compound; symmetry; method; result
Cd3Se2Te; P3m1; bond-order (force field); "cell volume V 177.3 Å³; number of atoms in the cell 6"
Y8N7; Fm-3m; r²SCAN; cell volume V (60 atoms) 945.6 Å³
ZrV3Si4; Pm; PET-OMat-S (machine-learned potential); "cell volume V 115.1 Å³; number of formula units Z 1"
SrCu2SnGeTe4; Cm; r²SCAN+rVV10; cell volume V (36 atoms) 1029 Å³